First-principles data

Calculations on BiPtSe (Pmn21) (applied [001]–[100] shear of +1.5%) with r2SCAN meta-GGA yield a mean nearest-neighbor separation of 2.644 Å, a minimum first-shell distance around Pt of 2.594 Å and a d_max from Pt to its first coordination shell of 2.749 Å. With r2SCAN meta-GGA, we obtain for Al3Li (Cmmm) (lattice parameters set to ZnAl3 values) a mean nearest-neighbor separation of 2.794 Å and a mean bond length between the Li site and its 12 nearest neighbours of 2.807 Å. Calculations on the (010) surface of Mo2P3As (Cm) (9.4 Å film) with r2SCAN meta-GGA yield a mean nearest-neighbor separation of 2.310 Å, a slab thickness between the outermost nuclei of 8.217 Å and a shortest nearest-neighbor distance of 2.194 Å. With r2SCAN meta-GGA, we obtain for Ag2BeSiS4 (I-4) (lattice parameters set to BeAg2GeS4 values) a mean nearest-neighbor separation of 2.258 Å and a mean bond length between the Si site and its 4 nearest neighbours of 2.152 Å. Calculations on Co2ZrSr (P4/mmm) (lattice parameters set to CaZrCo2 values) with r2SCAN meta-GGA yield a mean nearest-neighbor separation of 2.773 Å and a mean bond length between the Sr site and its 14 nearest neighbours of 3.180 Å. Calculations on GaAs (under biaxial strain of +2% in the (110) plane, other dimensions fixed) with r2SCAN meta-GGA yield a mean nearest-neighbor separation of 2.478 Å, a minimum first-shell distance around Ga of 2.478 Å and a d_max from Ga to its first coordination shell of 2.496 Å. Calculations on Ca3Ga3Sn2VO14 (P321) (on the lattice of Ca3Al3Sn2VO14) with r2SCAN meta-GGA yield a mean nearest-neighbor separation of 1.928 Å and a mean bond length between the Ga site and its 4 nearest neighbours of 1.855 Å. Calculations on a TaTi2Hf3N6(010) slab (C2/m) (film 4.7 angstroms in thickness) with r2SCAN meta-GGA yield a mean nearest-neighbor separation of 2.124 Å, a slab thickness between the outermost nuclei of 3.042 Å and a shortest nearest-neighbor distance of 2.065 Å. With r2SCAN meta-GGA, we obtain for Ca2YCu3 (P4/mmm) (on the lattice of Ca2YZn3) a mean nearest-neighbor separation of 3.055 Å and an average distance from the Cu site to its first coordination shell of 3.284 Å. With r2SCAN meta-GGA, we obtain for Mo4Al2Nb3 (P-3m1) (uniaxial [1-100] strain of -4.5%, laterally clamped) a mean nearest-neighbor separation of 2.619 Å, a minimum first-shell distance around Nb of 2.581 Å and a d_max from Nb to its first coordination shell of 3.196 Å. With DFT (PBEsol), we obtain for a (110) film of V2MoPd (about 11 Å thick, with Ni for the outermost Pd) a mean nearest-neighbor separation of 2.485 Å, a thickness between the outermost atoms of 8.519 Å and a separation between a replacement atom and the closest atom in the rest of the thin film of 2.376 Å. With DFT (PBEsol), we obtain for a Co4YBaP4(101) slab (P4/mmm) (film 3.5 angstroms in thickness) a mean nearest-neighbor separation of 2.285 Å, a slab thickness between the outermost nuclei of 3.415 Å and a shortest nearest-neighbor distance of 2.097 Å. With r2SCAN meta-GGA, we obtain for the (11-20) surface of AuSn2Bi (R-3m) (4.2 Å film) a mean nearest-neighbor separation of 2.807 Å, a slab thickness between the outermost nuclei of 3.339 Å and a shortest nearest-neighbor distance of 2.748 Å. Calculations on an Au3Pt(110) slab (Pmmm) (film 11.6 angstroms in thickness) with r2SCAN meta-GGA yield a mean nearest-neighbor separation of 2.832 Å, a slab thickness between the outermost nuclei of 9.564 Å and a shortest nearest-neighbor distance of 2.797 Å. Calculations on a Zr2Ge(10-10) slab (P-62m) (film 19.2 angstroms in thickness) with r2SCAN meta-GGA yield a mean nearest-neighbor separation of 2.789 Å, a slab thickness between the outermost nuclei of 17.59 Å and a shortest nearest-neighbor distance of 2.700 Å. Calculations on Pb3Ge2SSe4 (R3m) (lattice parameters set to Pb3Sn2SSe4 values) with r2SCAN meta-GGA yield a mean nearest-neighbor separation of 2.869 Å and a mean bond length between the Ge site and its 6 nearest neighbours of 2.939 Å. With r2SCAN meta-GGA, we obtain for a BiSnSc4N2(11-20) slab (P-6m2) (film 6.6 angstroms in thickness) a mean nearest-neighbor separation of 2.325 Å, a slab thickness between the outermost nuclei of 6.134 Å and a shortest nearest-neighbor distance of 2.064 Å. With r2SCAN meta-GGA, we obtain for CuTe2S (Cm) (lattice parameters set to AgTe2S values) a mean nearest-neighbor separation of 2.446 Å and a mean bond length between the Cu site and its 5 nearest neighbours of 2.672 Å. Calculations on hcp Ar (P63/mmc) with HSE06+D3 (remark: doubtful: two programs disagree under rVV10) yield a mean nearest-neighbor separation of 3.915 Å, a lattice parameter a of 3.917 Å, a c-axis length of 6.391 Å and a minimum nearest-neighbour distance for Ar of 3.915 Å. Experiment gives it a = 3.76, c = 6.141 Å (β, hP2, below 83.8 K). Calculations on an Al5AuIrLa(010) slab (Imm2) (film 11.0 angstroms in thickness) with r2SCAN meta-GGA yield a mean nearest-neighbor separation of 2.579 Å, a slab thickness between the outermost nuclei of 9.878 Å and a shortest nearest-neighbor distance of 2.359 Å. With HSE06 hybrid DFT, we obtain for a BaLi2As2(100) slab (I4/mmm) (film 11.2 angstroms in thickness) a mean nearest-neighbor separation of 2.683 Å, a slab thickness between the outermost nuclei of 10.63 Å and a shortest nearest-neighbor distance of 2.440 Å. With r2SCAN meta-GGA, we obtain for an AlLaSi2(11-20) slab (P-3m1) (film 4.2 angstroms in thickness) a mean nearest-neighbor separation of 2.588 Å, a slab thickness between the outermost nuclei of 2.318 Å and a shortest nearest-neighbor distance of 2.441 Å. With r2SCAN+D3(BJ), we obtain for Zr3Se2Te4 (P-3m1) (under biaxial strain of -2.25% in the (0001) plane, other dimensions fixed) a mean nearest-neighbor separation of 2.815 Å, a minimum first-shell distance around Se of 2.697 Å and a d_max from Se to its first coordination shell of 2.697 Å. With r2SCAN meta-GGA, we obtain for a Co5Fe(010) slab (Cmmm) (film 21.0 angstroms in thickness) a mean nearest-neighbor separation of 2.462 Å, a slab thickness between the outermost nuclei of 19.57 Å and a shortest nearest-neighbor distance of 2.434 Å. With r2SCAN meta-GGA, we obtain for Cu (applied [001]–[110] shear of +3.6%) a mean nearest-neighbor separation of 2.498 Å, a minimum first-shell distance around Cu of 2.498 Å and a d_max from Cu to its first coordination shell of 2.562 Å.